Calculated properties

Q: What does DFT-r2SCAN give for tetragonal ordered Cs0.5K0.5HI2 (space group I422)?
A: The volume of the conventional unit cell (16 atoms) is 631.8 Å³.

Q: What does DFT-HSE06 give for trigonal ordered Hf1.5Ti0.5BiP (space group P3m1)?
A: The volume of the conventional unit cell is 163.7 Å³ and the number of atoms in the cell is 8.

Task: estimate the DFT-PBEsol result for tetragonal AlK2H5 (space group P4/mmm).
Answer: volume of the conventional unit cell (8 atoms) 119.6 Å³

Task: estimate the DFT-PBEsol result for monoclinic SnBePSb (space group Cc).
Answer: volume of the conventional unit cell (Z = 4) 370.6 Å³

Task: estimate the DFT-PBEsol result for VNi2Ga (space group P4/mmm).
Answer: volume of the conventional unit cell 46.70 Å³, number of formula units Z 1 and volume per atom 11.68 Å³

Q: What does DFT-HSE06 give for orthorhombic LaTlF4 (space group Pnma)?
A: The volume of the conventional unit cell is 416.4 Å³ and the number of formula units Z is 4.

Task: estimate the DFT-PBEsol result for cubic Bi4Cu3La3 (space group I-43d).
Answer: volume of the conventional unit cell (Z = 4) 983.0 Å³

Task: estimate the EAM (force field) result for hexagonal NiMg2 (remark: doubtful: it relaxed to a cell whose proportions differ from the given one's by over 8%).
Answer: volume of the conventional unit cell 345.5 Å³, number of atoms in the cell 18 and volume per atom 19.19 Å³

Q: What does DFT-r2SCAN give for MnCoZn4 (space group C2/m)?
A: The volume of the conventional unit cell (12 atoms) is 159.5 Å³ and the volume per atom is 13.29 Å³.

Q: What does PET-OMat-S+D3(BJ) (machine-learned potential) give for cubic SnCs2Br6?
A: The volume of the conventional unit cell is 1303 Å³ and the number of atoms in the cell is 36.

Task: estimate the r2SCAN+D3(BJ) result for MgAg2SiS4 (space group I-42m).
Answer: volume of the conventional unit cell 340.9 Å³ and number of formula units Z 2

Q: What does DFT-r2SCAN give for tetragonal In2Cu2Pt2TiHf (space group I-4)?
A: The volume of the conventional unit cell is 545.3 Å³ and the number of formula units Z is 4.

Task: estimate the B1WC result for tetragonal BeH2 (space group I-42d).
Answer: volume of the conventional unit cell 91.21 Å³ and number of atoms in the cell 12

Q: What does DFT-PBEsol give for tetragonal Ga2ZnIr2Co2Fe (space group P4mm)?
A: The volume of the conventional unit cell is 99.06 Å³, the number of atoms in the cell is 8 and the volume per atom is 12.38 Å³.

Task: estimate the DFT-PBEsol result for rhombohedral Co3TaLi4O8 (space group R-3m).
Answer: volume of the conventional unit cell (hexagonal axes, Z = 3) 430.8 Å³ and volume per atom 8.976 Å³

Task: estimate the r2SCAN+rVV10 result for orthorhombic GaGeSb (space group Imma).
Answer: volume of the conventional unit cell 322.7 Å³ and number of atoms in the cell 12

Q: What does DFT-r2SCAN give for rhombohedral BaRaSe2 (space group R-3m)?
A: The volume of the conventional unit cell (hexagonal axes) is 460.8 Å³ and the number of formula units Z is 3.

Task: estimate the r2SCAN+rVV10 result for Si2Se3 (space group Cmcm).
Answer: volume of the conventional unit cell (Z = 4) 539.2 Å³

Q: What does DFT-r2SCAN give for monoclinic MgAgF5 (space group P2_1/m)?
A: The volume of the conventional unit cell is 202.2 Å³, the number of atoms in the cell is 14 and the volume per atom is 14.44 Å³.

Task: estimate the DFT (LDA) result for tetragonal SnRhIrTi (space group I-4m2).
Answer: volume of the conventional unit cell (Z = 2) 121.5 Å³

Q: What does DFT-PBEsol give for rhombohedral ordered Ba3.5Sr0.5IrS6 (space group R32)?
A: The volume of the conventional unit cell (hexagonal axes, 66 atoms) is 1684 Å³.

Task: estimate the r2SCAN+rVV10 result for Cs4SnF6 (space group Cm).
Answer: volume of the conventional unit cell (Z = 2) 546.9 Å³ and volume per atom 24.86 Å³

Q: What does DFT-PBEsol give for monoclinic Pb2HgI4 (space group C2/m)?
A: The volume of the conventional unit cell (Z = 2) is 656.9 Å³.

Task: estimate the DFT-r2SCAN result for triclinic Ti5CoSe10 (space group P-1).
Answer: volume of the conventional unit cell 333.3 Å³, number of atoms in the cell 16 and volume per atom 20.83 Å³

Q: What does PET-OMat-S (machine-learned potential) give for monoclinic GeSnO2 (space group P2_1/m)?
A: The volume of the conventional unit cell is 136.2 Å³, the number of formula units Z is 2 and the volume per atom is 17.02 Å³.

Task: estimate the MACE-MPA-0 (machine-learned potential) result for tetragonal NiRuMo2 (space group P4/mmm).
Answer: volume of the conventional unit cell (Z = 1) 55.95 Å³

Task: estimate the DFT-HSE06 result for tetragonal Ba2HFCl2 (space group P-4m2).
Answer: volume of the conventional unit cell 140.4 Å³ and number of formula units Z 1

Q: What does DFT-r2SCAN give for Sc2Pd4ZnGa (space group P4/mmm)?
A: The volume of the conventional unit cell is 126.6 Å³ and the number of formula units Z is 1.

Q: What does HSE06+D3(BJ) give for triclinic C14H10Br4FeS9 (space group P-1)?
A: The volume of the conventional unit cell is 1184 Å³ and the number of formula units Z is 2.

Q: What does DFT-PBEsol give for hexagonal Ru2La (space group P6/mmm)?
A: The volume of the conventional unit cell (3 atoms) is 65.81 Å³.

Q: What does DFT-r2SCAN give for orthorhombic SnPtTe (space group Pca2_1)?
A: The volume of the conventional unit cell (12 atoms) is 280.4 Å³.

Q: What does DFT-PBE give for rhombohedral Ga2TeS (space group R-3m)?
A: The volume of the conventional unit cell (hexagonal axes) is 271.2 Å³ and the number of formula units Z is 3.